First-principles data

According to r2SCAN with HSE06 band edges, interstitial H (H_i) in PbFCl-type NdOCl (at the defect's most favorable μ limit) has a formation energy with Fermi level at valence band top (charge +1) of -1.58 eV, a formation energy with Fermi level at valence band top (charge 0) of 3.35 eV and a formation energy with Fermi level at valence band top (charge -1) of 6.55 eV. At the HSE06 level, a Sr dopant on an Ag site (SrAg) in AgSnO(AsO4) in C2/c shows a transition level above valence band (+1/0) of 2.25 eV and a transition level below conduction band (+1/0) of 0.04 eV.